DFT results

CuAgIn₂Se₂Te₂ (#1) was studied in HSE, where its volume of the conventional unit cell equals 234.5 Å³, its number of formula units Z equals 1 and its volume per atom equals 29.31 Å³.
ScInSiGeO7 (P1) was studied in GGA-PBE, where its volume of the conventional unit cell (Z = 1) equals 138.8 Å³.